DFT results

1. trigonal Ga₂InPSb₂ in P3m1: rMS-RPBEl volume of the unit cell (6 atoms) 169.7 Å³
2. cubic Ca₃OZn in Pm-3m: AM05 volume of the unit cell 108.5 Å³, number of formula units Z 1
3. orthorhombic BIrTa in Pnma: PBE volume of the unit cell 153.6 Å³, number of atoms in the cell 12
4. tetragonal AlMo₂Ti₃ in P4/mmm: TPSS volume of the unit cell 94.95 Å³, number of formula units Z 1
5. monoclinic Co₆Pd in C2/m: PET-OMat-S (machine-learned potential) volume of the unit cell (14 atoms) 162.2 Å³, volume per atom 11.58 Å³
6. SnSi3 in Pmn21: r2SCAN volume of the unit cell 187.1 Å³, number of formula units Z 2, volume per atom 23.39 Å³
7. monoclinic Cr₂F₅ (chromium(II,III) fluoride) in C2/c: PBE volume of the unit cell (Z = 4) 367.0 Å³
8. tetragonal Al₃Zr₅ in I4/mcm: PBEsol volume of the unit cell 641.0 Å³, number of formula units Z 4